Computed values

r2SCAN+rVV10 predicts that YIn3Te4 [R-3m] has a 5p orbital population per Te atom (occupied states) of 4.4 and an occupied Te 5p band center relative to the Fermi level of -2.99 eV.
r2SCAN+U+rVV10 gives CoMnO4 [Pmc21] an interlayer sliding barrier of 1.79 meV/Å^2.
r2SCAN+U gives Sc2TiVO6 [R3] a mass-specific isochoric heat capacity at 298 K of 0.664 J/(g K).
DFT (r2SCAN) predicts that YSc2SnC [P4/mmm] has an occupied Sn 5p band center relative to the Fermi level of -2.67 eV, a 2p orbital population per C atom (occupied states) of 3.5 and an occupied C 2p band center relative to the Fermi level of -2.82 eV.
DFT (r2SCAN) gives Ag2Au8Ga [C2/m] a silver 4d density of states at the Fermi energy per eV per silver atom of 0.050, a gold 5d density of states at the Fermi energy per eV per gold atom of 0.080, a gallium 4s density of states at the Fermi energy per eV per gallium atom of 0.19 and a gallium 4p density of states at the Fermi energy per eV per gallium atom of 0.37.
DFT (r2SCAN) gives barylite-2O BaBe2Si2O7 an average on-site harmonic force constant for barium of 74 N/m, an average on-site harmonic force constant for beryllium of 261 N/m, an average on-site harmonic force constant for silicon of 771 N/m and an average on-site harmonic force constant for oxygen of 340 N/m.
DFT (r2SCAN) gives Hf4CrZn3 [P4/mmm] a magnitude of the Cr spin magnetic moment with spin-orbit coupling of 1.93 μB and a net spin magnetic moment including spin–orbit interaction of 1.43 μB per formula unit.
r2SCAN+rVV10 gives PtSeO3 [P21/m] a bulk elastic modulus of 35 GPa.
DFT (r2SCAN) gives MgNi4Al3 [R-3m] a ratio of absorption cross-section to particle volume for a small sphere suspended in water at wavelengths of 400 to 700 nm of 22 μm²/μm³ and a ratio of absorption cross-section to particle volume for a small sphere suspended in water at wavelengths of 700 to 1350 nm of 8.5 μm²/μm³.
DFT (r2SCAN) gives Zn6Al [P4/nbm] a g(EF) of 0.23 per eV per atom.
r2SCAN+rVV10 gives non-crystalline Se50Si39Te11 (remark: a learned potential made the glass; this method failed its lab check; its conductivities tend to be low) an Allen–Feldman thermal conductivity κAF at T = 600 K of 0.163 W/(m·K).
DFT (r2SCAN) predicts that Ba2Pt4AgGe3 [P-4m2] has an EFG Vzz (Ba) of -2.73 ×10²¹ V/m², a quadrupole asymmetry parameter for barium of 0.36, a modulus of the barium nuclear quadrupole coupling e²Qq/h of 15.6 MHz, a Ba NQR frequency ν_NQR (highest line) of 7.96 MHz, an EFG Vzz (Ag) of 4.36 ×10²¹ V/m² and a quadrupole asymmetry parameter for silver of 0.00.
DFT (r2SCAN) predicts that Cu2Nb8O21 [C2/m] has a specific heat capacity at 300 K of 0.484 J/(g K).
a photodiode's simulation (drift-diffusion, with HSE06's gap and AMSET on r2SCAN's bands) predicts that chalcopyrite magnesium germanium arsenide (wavelength: 670, thickness: 2500, diameter: 30, bias: 5, gap: HSE06, bands: semilocal) has a photodiode 3 dB bandwidth of 26.53 GHz, a quantum efficiency at a wavelength of 670 nm of 100 %, a bandwidth × quantum efficiency of 26.42 GHz and a photocurrent density at saturation of 3248.9 A/cm².
DFT (r2SCAN) gives La5Co3 [P-1] a 5d orbital population per La atom (occupied states) of 2.3, an occupied La 5d band center relative to the Fermi level of -1.60 eV, a 4f orbital population per La atom (occupied states) of 0.2, an occupied La 4f band center relative to the Fermi level of -1.30 eV, a 3d orbital population per Co atom (occupied states) of 7.9 and an occupied Co 3d band center relative to the Fermi level of -1.67 eV.
r2SCAN+rVV10 predicts that NpO2Cl [P21/m] has an E_above_hull of 36 meV/atom, an atomisation energy per atom of 5.85 eV per atom, a crystallographic density Dx of 6.75 g/cc and a heat of formation with spin-orbit effects included of -2.906 eV per atom.
r2SCAN+rVV10 gives La4CSe2S [P2/m] a g(EF) of 0.34 per eV per atom.
r2SCAN+rVV10 predicts that GeSeF [C2/m] has an EFG Vzz (F) of 15.3 ×10²¹ V/m² and a quadrupole asymmetry parameter for fluorine of 0.03.
r2SCAN+rVV10 predicts that manganese bismuth selenide [Fd-3m] has an avg. Bader vol. (Bi) of 23.3 Å³, an avg. Bader vol. (Mn) of 16.1 Å³ and an avg. Bader vol. (Se) of 34.5 Å³.
r2SCAN with HSE06 band edges gives Li on the Sr site in SrBe3O4 [P-62c] (remark: further charges may be stable) a (0/−) acceptor level above the valence band of 1.62 eV and a (0/−) acceptor level below the conduction band of 4.11 eV.
hybrid DFT (HSE06) predicts that Mo on Sn's site in amorphous SnO2 (mean over sites) (remark: this method missed its lab check; a learned potential made the glass) has a vertical trap level above the valence band edge for q = +1 → +2 of 1.02 eV, a vertical (Franck–Condon) +1 → +2 transition level below the CBM of 1.29 eV, a vertical trap level above the valence band edge for q = 0 → +1 of 1.71 eV and a vertical (Franck–Condon) 0 → +1 transition level below the CBM of 0.58 eV.
DFT (r2SCAN) predicts that LaCuAs2 [Fmm2] has a mean imaginary part of the interband dielectric function from 800 to 2500 nm of 9.9.
DFT (PBEsol) predicts that BaLa2FeS5 [I4/mcm] (FM state) has a total magnetic moment per atom of 0.44 μ_B/atom.
DFT (r2SCAN) gives La2Ag3Zn4Al [P-4m2] an EFG Vzz (La) of 4.88 ×10²¹ V/m², a quadrupole asymmetry parameter for lanthanum of 0.49, a modulus of the lanthanum nuclear quadrupole coupling e²Qq/h of 24.3 MHz, a La NQR frequency ν_NQR (highest line) of 5.07 MHz, an EFG Vzz (Al) of -1.72 ×10²¹ V/m² and a quadrupole asymmetry parameter for aluminum of 0.00.